Simulation summary

Task: estimate the r2SCAN+rVV10 result for tetragonal Tc2K4OCl10 [I4/mmm].
Answer: computed bandgap 1.75 eV